Computed values

## Al1 In1 Na2 (space group F-43m, No. 216)
PBEsol+D3(BJ) results
unit-cell volume: 334.3 Å³
number of formula units Z: 4

## RuAsSe (space group P21/c)
DFT-PBEsol results
unit-cell volume: 207.7 Å³
number of atoms in the cell: 12

## CuSe3Br (space group Pmna)
r2SCAN0 results
unit-cell volume: 520.4 Å³
number of formula units Z: 4

## Cu2 In1 Rh1 (space group P4/mmm, No. 123)
SCAN results
unit-cell volume (4 atoms): 56.06 Å³

## C1 Si2 Th5 (space group C2/c, No. 15)
DFT-r2SCAN results
unit-cell volume (32 atoms): 814.1 Å³

## Se2 Si1 (space group Pa-3, No. 205)
DFT-r2SCAN results
unit-cell volume (Z = 4): 234.0 Å³
volume per atom: 19.50 Å³

## Ag1 Al1 Gd1 (space group P-62m, No. 189)
DFT-r2SCAN results
unit-cell volume (9 atoms): 194.4 Å³

## Ru4IrNi3 (space group Fmm2)
DFT-r2SCAN results
unit-cell volume (Z = 4): 405.1 Å³

## vulcanite CuTe (space group Pmmn)
DFT-PBE results
unit-cell volume (Z = 2): 102.1 Å³

## Ni5 Si2 Y1 (space group Immm, No. 71)
DFT-r2SCAN results
unit-cell volume: 209.4 Å³
number of formula units Z: 2
volume per atom: 13.09 Å³

## Lu3 Ni2 O6 (space group I4/mmm, No. 139)
DFT-PBEsol results
unit-cell volume: 246.3 Å³
number of formula units Z: 2
volume per atom: 11.20 Å³

## Fe3 Si1 Zr2 (space group R-3m, No. 166)
DFT-PBE results
unit-cell volume (hexagonal axes): 259.2 Å³
number of formula units Z: 3

## Ga1 Ru1 Zn2 (space group P6_3/mmc, No. 194)
DFT-r2SCAN results
unit-cell volume: 121.3 Å³
number of atoms in the cell: 8

## Nb1 Ta3 V3 (space group R-3, No. 148)
PET-OMat-S (machine-learned potential) results
unit-cell volume (hexagonal axes): 684.4 Å³
number of atoms in the cell: 42

## Al2 As4 Ga5 Sb3 (space group R3m, No. 160)
r2SCAN+D4+SOC results
unit-cell volume (hexagonal axes, Z = 3): 1055 Å³

## As1 Be4 P3 Ra2 (space group Amm2, No. 38)
DFT (LDA) results
unit-cell volume (20 atoms): 362.9 Å³

## Ni1 Ru1 Si4 (space group P4/mmm, No. 123)
PET-OMAD-S (machine-learned potential) results
unit-cell volume: 83.02 Å³
number of atoms in the cell: 6
volume per atom: 13.84 Å³

## Mo1 S4 W1 (space group P-6m2, No. 187)
PBE+D3(BJ) results
unit-cell volume: 104.0 Å³
number of formula units Z: 1
volume per atom: 17.33 Å³

## cubic CsGeBr3
PET-OMAD-S (machine-learned potential) results
unit-cell volume (5 atoms): 163.4 Å³
volume per atom: 32.69 Å³

## B1 N1 (space group P-6m2, No. 187)
r2SCAN+rVV10 results
unit-cell volume (4 atoms): 34.96 Å³
volume per atom: 8.741 Å³

## Li3Ni2Sb2 (space group I-42d)
DFT-r2SCAN results
unit-cell volume: 427.0 Å³
number of formula units Z: 4

## S2 Sb2 Se1 (space group R-3m, No. 166)
DFT (LDA) results
unit-cell volume (hexagonal axes, 15 atoms): 354.7 Å³
volume per atom: 23.65 Å³

## Al7 As2 P4 Sb1 (space group R3m, No. 160)
DFT-r2SCAN results
unit-cell volume (hexagonal axes): 938.9 Å³
number of atoms in the cell: 42

## Nb3Pd2Cu (space group P4/mmm)
DFT-r2SCAN results
unit-cell volume (6 atoms): 93.90 Å³